Computed values

| Compound | Space group | Functional | Colour parameter L* | CIELAB red-green coordinate a* | CIELAB b* (+ yellow, − blue) | Colour coordinate C* (CIELAB) |
|---|---|---|---|---|---|---|
| InRh4Sb3 | No. 6 | DFT-r2SCAN | 77 | 1 | 4 | 4 |
| In5IrLa | No. 123 | DFT-r2SCAN | 80 | 0.00 | 1 | 1 |
| In7Pt2La | No. 139 | DFT-r2SCAN | 82 | 3 | 4 | 5 |
| GaRhCaGe2 | No. 119 | DFT-r2SCAN | 76 | 1 | -1 | 1 |
| TiP2 | No. 62 | DFT-r2SCAN | 77 | -2 | -1 | 2 |
| Hf3Ni2IrGa3 | P-62m | DFT-r2SCAN | 76 | -2 | -3 | 4 |
| Zn8Au6Mg | No. 148 | DFT-r2SCAN | 81 | 2 | -3 | 3 |
| GaMg3 | No. 221 | DFT-r2SCAN | 92 | 2 | 1 | 2 |
| AgLa5 | No. 123 | DFT-r2SCAN | 83 | 1 | -2 | 3 |
| Cu5Pt3 | No. 65 | DFT-r2SCAN | 83 | -1 | 5 | 5 |
| NiAsP | No. 14 | DFT-r2SCAN | 80 | 0.00 | -1 | 1 |
| CuRu4Hf5 | No. 123 | DFT-r2SCAN | 76 | -1 | 5 | 5 |
| Zn2Au2MgCa | No. 164 | DFT-r2SCAN | 85 | -6 | 20 | 21 |
| LaNbRu | P4/nmm | DFT-r2SCAN | 78 | 0.00 | 1 | 1 |
| Zn5AuSc6 | No. 65 | DFT-r2SCAN | 74 | 0.00 | 3 | 3 |
| GaIn4Zn | No. 97 | DFT-r2SCAN | 96 | 0.00 | 0.00 | 0.00 |